Formula; Space group; Theory; Result
Fe4CoIr7; P-3m1; r2SCAN + spin-orbit coupling; orbital moment μL of Co for spins parallel to the c axis 0.104 Bohr magnetons
Fe3Pd4Au; Pmma; r2SCAN + spin-orbit coupling; "orbital contribution to the Au magnetic moment with spins oriented along the a axis 0.029 Bohr magnetons; μ_orb of Au (spins ∥ b) 0.032 Bohr magnetons"
Fr2MnBr6; Fm-3m; r2SCAN + spin-orbit coupling; "m_orb(Mn) for M ∥ [1 1 −1] 0.048 Bohr magnetons; m_orb(Mn) for M ∥ [1 −1 0] 0.048 Bohr magnetons"
La2FeRu2; Immm; r2SCAN + spin-orbit coupling; μ_orb of La (spins ∥ b) -0.003 Bohr magnetons
Hf2MnRu; P4/mmm; r2SCAN + spin-orbit coupling; orbital contribution to the Mn magnetic moment with spins oriented along the a axis -0.027 Bohr magnetons
Sc2CoNiC; P4/mmm; r2SCAN + spin-orbit coupling; "orbital moment μL of Co for spins parallel to the c axis 0.044 Bohr magnetons; orbital moment μL of Ni for spins parallel to the c axis 0.058 Bohr magnetons; orbital contribution to the Ni magnetic moment with spins oriented along the a axis 0.037 Bohr magnetons"
Nb2Fe3Ga; P63/mmc; r2SCAN + spin-orbit coupling; orbital contribution to the Nb magnetic moment with spins oriented along the a axis -0.007 Bohr magnetons
YCoPdGe2; I-4m2; r2SCAN + spin-orbit coupling; "orbital moment μL of Co for spins parallel to the c axis 0.067 Bohr magnetons; m_orb(Co) for M ∥ [1 −1 0] 0.065 Bohr magnetons"
La2FeIr4P3; P-4m2; r2SCAN + spin-orbit coupling; "orbital contribution to the Fe magnetic moment with spins oriented along the a axis 0.092 Bohr magnetons; μ_orb of Fe (spins ∥ b) 0.101 Bohr magnetons"
CrRuAs; Pnma; r2SCAN + spin-orbit coupling; "orbital contribution to the Ru magnetic moment with spins oriented along the a axis -0.002 Bohr magnetons; μ_orb of Ru (spins ∥ b) 0.003 Bohr magnetons"
Co2Ni5Pt2; C2/m; r2SCAN + spin-orbit coupling; "Co orbital magnetic moment (spin quantization axis along [−0.18 0 1]) 0.063 Bohr magnetons; Pt orbital magnetic moment (spin quantization axis along [−0.18 0 1]) 0.077 Bohr magnetons; μ_orb of Co (spins ∥ b) 0.082 Bohr magnetons; μ_orb of Pt (spins ∥ b) 0.080 Bohr magnetons"
HfCoRu2C; P4/mmm; r2SCAN + spin-orbit coupling; "orbital moment μL of Co for spins parallel to the c axis 0.046 Bohr magnetons; orbital contribution to the Hf magnetic moment with spins oriented along the a axis -0.006 Bohr magnetons"
Ag2MnF8; P-3m1; r2SCAN + spin-orbit coupling; "orbital moment μL of Ag for spins parallel to the c axis 0.008 Bohr magnetons; orbital moment μL of Mn for spins parallel to the c axis -0.026 Bohr magnetons; orbital contribution to the Ag magnetic moment with spins oriented along the a axis 0.109 Bohr magnetons; orbital contribution to the Mn magnetic moment with spins oriented along the a axis -0.016 Bohr magnetons"
ScZrVNi3; R3m; r2SCAN + spin-orbit coupling; "orbital moment μL of V for spins parallel to the c axis -0.025 Bohr magnetons; orbital contribution to the V magnetic moment with spins oriented along the a axis -0.008 Bohr magnetons; orbital contribution to the Ni magnetic moment with spins oriented along the a axis 0.008 Bohr magnetons"
LaMnNiSi2; I-4m2; r2SCAN + spin-orbit coupling; "orbital moment μL of Ni for spins parallel to the c axis 0.021 Bohr magnetons; orbital contribution to the Ni magnetic moment with spins oriented along the a axis 0.022 Bohr magnetons"
Y2Fe15Co2; R-3m; r2SCAN + spin-orbit coupling; "orbital moment μL of Co for spins parallel to the c axis 0.080 Bohr magnetons; orbital contribution to the Co magnetic moment with spins oriented along the a axis 0.080 Bohr magnetons"
WMnCoIr; Pmmm; r2SCAN + spin-orbit coupling; "μ_orb of Mn (spins ∥ b) 0.057 Bohr magnetons; μ_orb of Co (spins ∥ b) 0.108 Bohr magnetons; orbital moment μL of Mn for spins parallel to the c axis 0.052 Bohr magnetons"
FeCoNiIr; Pmmm; r2SCAN + spin-orbit coupling; "orbital contribution to the Co magnetic moment with spins oriented along the a axis 0.076 Bohr magnetons; orbital moment μL of Co for spins parallel to the c axis 0.076 Bohr magnetons"
cubic Laves phase HfCo2; -; r2SCAN + spin-orbit coupling; "orbital contribution to the Hf magnetic moment with spins oriented along the a axis -0.024 Bohr magnetons; orbital contribution to the Co magnetic moment with spins oriented along the a axis 0.085 Bohr magnetons"
GaCr3VTe8; R3m; r2SCAN + spin-orbit coupling; "orbital moment μL of V for spins parallel to the c axis -0.035 Bohr magnetons; orbital contribution to the V magnetic moment with spins oriented along the a axis -0.028 Bohr magnetons"
TaFeRhGa; F-43m; r2SCAN + spin-orbit coupling; "orbital moment μL of Fe for spins parallel to the c axis 0.047 Bohr magnetons; orbital contribution to the Fe magnetic moment with spins oriented along the a axis 0.043 Bohr magnetons"
V3Cr2Au; P4/mmm; r2SCAN + spin-orbit coupling; "orbital moment μL of Au for spins parallel to the c axis 0.004 Bohr magnetons; orbital contribution to the Au magnetic moment with spins oriented along the a axis 0.012 Bohr magnetons"